Computed values

Calculations on Al (aluminum) with linear response in r2SCAN yield an electron-phonon coupling constant λ of 0.38. In experiments on Al (Fm-3m), the electron–phonon coupling constant is 0.4 (approximate).

Calculations on HfTi2Pd [P4mm] with DFT-r2SCAN yield an average Bader volume of Hf of 18.9 Å3, an average Bader volume of Ti of 14.4 Å3 and an average Bader volume of Pd of 22.0 Å3.

Calculations on HfSnGe2O8 [C2/m] with DFT-PBEsol yield a conduction-band effective mass of 0.29 mₑ.

Calculations on NaLi2Sb [Fm-3m] with HLE16 yield a computed band gap of 1.40 eV.

With DFT-r2SCAN, we obtain for YCu2Al [P63/mmc] a bare intraband plasma frequency ħω_p of 4.97 eV, a minimum unscreened plasma energy over polarizations of 3.66 eV, an energy of the lowest plasmon mode of 13.70 eV, a Q_LSP (−ε′/ε″) at 633 nm of 0.21, a solar absorptivity of the opaque material of 40 % and a visible light transmittance of a 10 nm film of 33 %.

With DFT-r2SCAN, we obtain for Li on Zn's site next to a vacancy of Zn in wurtzite ZnO [P63mc] a (2-/3-) level relative to the valence band maximum of 1.11 eV.

Calculations on an Os_Fe center (next to 3 Co, 7 Fe and 4 Ga) in Fe4CoGa2 [R-3m] (1 in every 16 substituted) with N12 (remark: doubtful: it includes the strain energy of another functional's geometry) yield a substitutional energy of 0.55 eV.

Calculations on La2PtSe [R-3m] with rev-vdW-DF2 yield a density of states within about 0.2 eV of the Fermi energy of 0.672 states/eV per atom, a mean Fermi speed of 2.875 10⁵ m/s, a Voigt–Reuss–Hill shear modulus of 27.99 GPa, a Hill-averaged Young's modulus of 73.91 GPa, a C11 of 104.3 GPa and a C12 of 42.48 GPa.

Calculations on SrCoPdO6 [P-31m] (under uniaxial strain of +2% in the [0001] direction, other dimensions fixed) with DFT-r2SCAN (remark: doubtful) yield a strain energy of 1.554 meV atom⁻¹.

Calculations on MgZn3 [R-3m] with DFT-r2SCAN yield a nearest-neighbour spacing d(Zn–Zn) of 2.54 Å and a nearest-neighbour bond length d(Mg–Zn) of 2.95 Å.

With r2SCAN+rVV10 with HSE06 band edges, we obtain for a Mg_La center in KLaS2 (potassium lanthanum sulfide) [R-3m] (in the growth regime where the defect forms most readily) a formation energy ΔEf with the Fermi level at the center of the bandgap of 0.77 eV.

Calculations on L10 PdAg [P4/mmm] with DFT-r2SCAN yield an E_f of -0.06 eV/atom.

Calculations on Np2AsN2 [P-3m1] with DFT-r2SCAN yield a Np 6d contribution to N(EF) in states per eV per Np atom of 0.13, a Np 5f contribution to N(EF) in states per eV per Np atom of 1.15, an As 4s contribution to N(EF) in states per eV per As atom of 0.014, an As 4p contribution to N(EF) in states per eV per As atom of 0.19 and a N 2p contribution to N(EF) in states per eV per N atom of 0.057.

Calculations on HfZrZn2Ga2 [P-3m1] with DFT-r2SCAN yield a principal EFG component Vzz at the Ga site of 4.31 ×10²¹ V/m², an EFG asymmetry (Ga) of 0.00, a magnitude of the Ga quadrupole coupling constant of 17.8 MHz and a highest Ga NQR frequency of 8.90 MHz.

Calculations on a V_O center in beta-strontium orthosilicate (site multiplicity 4, Wyckoff letter e, coordinates 0.15 0.68 0.64) with DD-RSH-CAM (remark: further charges may be stable) yield a (2+/0) level relative to the valence band maximum of 5.01 eV and a (2+/0) level's depth below the conduction band minimum of 3.27 eV.

With r2SCAN+rVV10 shifted to the HSE06 gap, we obtain for Ba3Hf2Se7 [Cmmm] a computed offset of the absorption onset above the band gap of 0.50 eV, an absorption threshold for vertical transitions at α = 10 μm⁻¹ of 2.15 eV, a direct optical absorption coefficient α at λ = 589 nm of 8.8 per μm and a theoretical maximum power conversion efficiency of a 0.5 μm thick solar cell from direct absorption of 16.7 %.